| formula | symmetry | system | functional | result |
|---|---|---|---|---|
| KCdAcBr6 | P-31c | - | r2SCAN+rVV10 | average Bader charge of K 0.86 e; average Bader charge of Cd 1.10 e; average Bader charge of Ac 2.19 e; average Bader charge of Br -0.69 e |
| Cs3TlSiTe4 | P-43n | (100) surface | r2SCAN+rVV10 | surface energy γ 0.22 J m⁻² |
| La8Sn5Te | I-4 | - | r2SCAN meta-GGA | Curie point 44 K; MFA critical temperature T_c 51 K; θ_CW 50 K; magnon energy bandwidth 200 meV |
| ZrTiSnC | P-3m1 | - | r2SCAN meta-GGA | bare Drude plasma energy 4.12 eV; smallest principal Drude plasma energy ħω_p 2.35 eV; lowest plasmon excitation energy 16.15 eV; opaque-surface solar absorptance α_sol 47 %; visible transmittance T_vis at a film thickness of 10 nm 24 %; bandwidth of hyperbolic dispersion 0.00 eV |